- LiMnTiBr6 (C2, no. 5): r2SCAN+U+rVV10 (remark: the magnetic order is undecided) net magnetic moment 0.67 μB/atom
- NaBaH3 (Pm-3m, no. 221): r2SCAN meta-GGA net magnetic moment 0.00 μB/atom
- molybdenum diselenide (P-6m2, no. 187): r2SCAN+D4 net magnetic moment 0.00 μB/atom
- Fe7Rh2Pd3 (P-4m2): r2SCAN meta-GGA net magnetic moment 1.97 μB/atom